Calculated properties

Within r2SCAN, harmonic, epsilon-TiH2 is found to have a high-to-low edge ratio of the lowest-lying vibrational band gap at the r2SCAN level (1 if no gap opens) of 3.03, a r2SCAN-calculated energy of zero-point motion of 170.1 meV atom⁻¹ and a r2SCAN vibrational entropy at 298 K of 26.4 J/(mol K). Measurements on it find a standard entropy of 29.7 J/(mol K) (298.15 K).

LaMgInSn in Pmmm was studied in DFT-r2SCAN, where its E above hull equals 81 meV atom⁻¹, its atomization energy per atom equals 3.38 eV/atom, its DOS at the Fermi level equals 0.44 per eV per atom, its bare electronic specific heat coefficient γ equals 4.12 mJ/(mol K²), its D_calc equals 6.13 g/cm3 and its formation energy E_f calculated with spin–orbit coupling (SOC) equals -0.557 eV/atom.

Within DFT-r2SCAN, orthorhombic Ni3As2 in Ibam is found to have an E above hull of 30 meV atom⁻¹, an atomization energy per atom of 4.20 eV/atom, a DOS at the Fermi level of 0.45 per eV per atom, a bare electronic specific heat coefficient γ of 5.35 mJ/(mol K²) and a D_calc of 8.20 g/cm3. Measurements on Ni3As2 (tetragonal) find a density of 7.86 g/cm³ (273 K).

β-LaSc3(BO3)4 was studied in DFT-r2SCAN, where its phonon entropy at 50 K equals 20 J/(mol K), its phonon entropy at 100 K equals 72 J/(mol K), its phonon entropy at 200 K equals 198 J/(mol K), its phonon entropy at 298 K equals 312 J/(mol K), its phonon entropy at 600 K equals 574 J/(mol K) and its phonon entropy at 1000 K equals 802 J/(mol K).

monoclinic Pd3Pt3CoAl2 in Cm was studied in PBEsol+DMFT, where its Sommerfeld constant equals 8.091 mJ/(mol K²).

The (100) surface of MgRu2Sn2 in P4/mbm (3.7 Å film) was studied in PBEsol+DMFT, where its Sommerfeld constant equals 12.615 mJ/(mol K²).

monoclinic Mg2Pd8Sn in C2/m was studied in DFT-r2SCAN, where its E above hull equals 21 meV atom⁻¹, its atomization energy per atom equals 4.08 eV/atom, its DOS at the Fermi level equals 0.33 per eV per atom, its bare electronic specific heat coefficient γ equals 8.6 mJ/(mol K²), its D_calc equals 9.87 g/cm3 and its formation energy E_f calculated with spin–orbit coupling (SOC) equals -0.490 eV/atom.

Within DFT-r2SCAN, orthorhombic K3HgPb4 in Pmmn is found to have an E above hull of 22 meV atom⁻¹, an atomization energy per atom of 2.07 eV/atom, a DOS at the Fermi level of 0.31 per eV per atom, a bare electronic specific heat coefficient γ of 5.84 mJ/(mol K²), a D_calc of 6.09 g/cm3 and a formation energy E_f calculated with spin–orbit coupling (SOC) of -0.321 eV/atom.